First-principles data

When C4H7O3N [Pc] is calculated with r2SCAN+rVV10, the unit-cell volume is 268.2 Å³ and the number of atoms in the cell is 30. We ran r2SCAN on C1 Ge1 Sn1 [C2/m] and found that its unit cell volume (Z = 24) is 1623 Å³. When Cu2 Ni1 Sc1 [I4/mmm] is calculated with r2SCAN, the cell volume is 105.8 Å³ and the number of formula units Z is 2. When Ce1 Ge2 Rh2 [I4/mmm] is calculated with PBEsol, the cell volume V is 174.8 Å³ and the number of formula units Z is 2. We ran SevenNet-0 (machine-learned potential) on Hf1 N4 V2 W1 [Pmm2] (remark: doubtful: it relaxed to a cell whose proportions differ from the given one's by over 8%) and found that its volume of the unit cell is 79.41 Å³ and its number of formula units Z is 1. We ran r2SCAN on Al2 Te4 Zn1 [I-4] and found that its cell volume (14 atoms) is 434.8 Å³. We ran r2SCAN on Bi1 Mn2 Pd9 [P4/mmm] and found that its unit cell volume is 187.6 Å³ and its number of atoms in the cell is 12. When Li5 Mn1 [Cmmm] is calculated with r2SCAN (remark: not the ground state), the unit cell volume is 229.0 Å³, the number of atoms in the cell is 12 and the volume per atom is 19.08 Å³. When Co2 Ir1 Ta1 [P4/mmm] is calculated with r2SCAN+rVV10, the conventional cell volume is 51.19 Å³ and the number of atoms in the cell is 4. When Ag1 As1 Ge2 P2 [Cc] is calculated with PBEsol, the volume of the unit cell is 519.7 Å³ and the number of atoms in the cell is 24. When Ag1 Al1 Cu5 Rh1 [Pmm2] is calculated with PBEsol, the unit-cell volume is 101.2 Å³ and the number of formula units Z is 1. When Cl2 F2 In1 Rb1 [P4/mmm] is calculated with PET-MAD-S 1.6 (machine-learned potential), the volume of the unit cell (Z = 1) is 145.2 Å³. When rock-salt ZrN is calculated with PET-OMAD-S (machine-learned potential), the cell volume V is 94.22 Å³, the number of atoms in the cell is 8 and the volume per atom is 11.78 Å³. We ran r2SCAN+rVV10 on Ba1 F5 La1 [C2/c] and found that its unit cell volume is 454.2 Å³ and its number of atoms in the cell is 28. When C1 Ge4 Si1 [P3m1] is calculated with MACE-MPA-0 (machine-learned potential), the unit cell volume (6 atoms) is 113.1 Å³. We ran r2SCAN on LiBaSn2 [Cmcm] and found that its conventional cell volume is 470.9 Å³ and its number of formula units Z is 4. We ran r2SCAN on Ga3 Mg2 Pd2 [C2/m] and found that its unit cell volume (14 atoms) is 237.4 Å³ and its volume per atom is 16.96 Å³. We ran r2SCAN on Hf1 Pd1 Si1 [Pnma] and found that its conventional cell volume (Z = 4) is 191.8 Å³ and its volume per atom is 15.99 Å³. When Co2 O4 Si1 [I-42d] is calculated with r2SCAN, the unit cell volume is 318.1 Å³ and the number of atoms in the cell is 28. We ran r2SCAN+D3(BJ) on C6H8FNTe2 [P41] and found that its cell volume (Z = 4) is 831.3 Å³. When Bi3 S2 Sb1 Se3 Te1 [Cm] is calculated with optB88-vdW, the volume of the unit cell is 596.2 Å³ and the number of formula units Z is 2. We ran r2SCAN on Al1 Co1 Ti1 [P-62m] and found that its conventional cell volume is 122.4 Å³, its number of atoms in the cell is 9 and its volume per atom is 13.60 Å³. We ran r2SCAN on Ba1 La1 O6 Ru1 Zn1 [I-4] and found that its unit cell volume (Z = 2) is 255.2 Å³. We ran PBEsol on C2 Ga1 Mo4 Pb1 [P-6m2] and found that its cell volume (Z = 1) is 112.6 Å³. When Ba2 Hf1 Se4 [I4/mmm] is calculated with PET-MAD-S 1.6 (machine-learned potential), the unit cell volume (14 atoms) is 435.9 Å³. When MAX-phase Nb2GaC is calculated with r2SCAN+rVV10, the cell volume (8 atoms) is 114.7 Å³ and the volume per atom is 14.34 Å³. We ran PBEsol on Co3Ga [I4/mmm] and found that its volume of the unit cell (8 atoms) is 88.99 Å³. When Ge1 O4 Ti1 [F-43m] is calculated with r2SCAN, the cell volume V is 543.8 Å³, the number of formula units Z is 4 and the volume per atom is 22.66 Å³. We ran r2SCAN+D4 on 1T-GeTe2 and found that its cell volume V is 85.68 Å³ and its number of formula units Z is 1. We ran r2SCAN on O7 Ra2 Si2 Sr1 [P-421m] and found that its unit cell volume is 432.7 Å³, its number of atoms in the cell is 24 and its volume per atom is 18.03 Å³. When Cu1 Sb2 Te2 Tl3 [P-4m2] is calculated with PBEsol, the conventional cell volume (8 atoms) is 269.2 Å³. When Ba1 O8 P2 Ti1 [P-3] is calculated with SevenNet-l3i5 (machine-learned potential), the unit cell volume is 170.1 Å³, the number of formula units Z is 1 and the volume per atom is 14.18 Å³.